First-principles data

CsAl(SeO3)2 in P63mc by DFT-PBE => calculated density 3.79 g/cm^3, E_compound − E_competing phases -16 meV atom⁻¹, cohesive energy (E_coh) 4.36 eV/atom
TiOF (titanium(III) oxyfluoride) in P21/c by r2SCAN+rVV10 => calculated density 4.03 g/cm^3, E_compound − E_competing phases 23 meV atom⁻¹, cohesive energy (E_coh) 6.29 eV/atom, N(E_F) 0.33 per eV per atom [observed: TiOF (rutile, P42/mnm): density = 4.22 g/cm³ (X-ray density, X-ray cell)]
Bi4Cl3F in Cm by r2SCAN+D4 => calculated density 6.49 g/cm^3, E_compound − E_competing phases 100 meV atom⁻¹
Cs2LiLaI6 in Fm-3m by DFT-PBE => calculated density 4.16 g/cm^3, E_compound − E_competing phases 14 meV atom⁻¹, cohesive energy (E_coh) 3.02 eV/atom [observed: Cs2LiLaI6 (elpasolite, Fm-3m): density = 4.3 g/cm³ (approximate value, Ce-doped)]
SrCa3FeO5 in P2/m by r2SCAN+U => calculated density 4.15 g/cm^3, E_compound − E_competing phases 95 meV atom⁻¹
Hf2InN in P63/mmc by DFT-r2SCAN => calculated density 12.05 g/cm^3, E_compound − E_competing phases -27 meV atom⁻¹, cohesive energy (E_coh) 6.11 eV/atom, N(E_F) 0.36 per eV per atom
GdLuAu2 in Fm-3m by DFT-r2SCAN => calculated density 13.34 g/cm^3, E_compound − E_competing phases 41 meV atom⁻¹, cohesive energy (E_coh) 4.67 eV/atom, N(E_F) 0.51 per eV per atom
WCoSi in P4122, spin polarization neglected by DFT-r2SCAN => calculated density 12.48 g/cm^3, cohesive energy (E_coh) 6.11 eV/atom, N(E_F) 0.739 per eV per atom
Li2MgSnTe4 in Pc by r2SCAN+rVV10 => calculated density 4.26 g/cm^3, cohesive energy (E_coh) 3.08 eV/atom
VCr2B2 in Pmma by DFT-r2SCAN => calculated density 6.24 g/cm^3, E_compound − E_competing phases 84 meV atom⁻¹, cohesive energy (E_coh) 5.26 eV/atom, N(E_F) 0.34 per eV per atom
NbSe2Cl2 in P-1 by r2SCAN+rVV10 => calculated density 4.49 g/cm^3, E_compound − E_competing phases -9 meV atom⁻¹, cohesive energy (E_coh) 4.13 eV/atom
KVMo2O9 in Cm by DFT-r2SCAN => calculated density 3.88 g/cm^3, E_compound − E_competing phases 11 meV atom⁻¹, cohesive energy (E_coh) 5.51 eV/atom